Simulation summary

Within r²SCAN+rVV10, BiBr6CdK (P-31c) is found to have an electron effective mass of 1.20 m_0.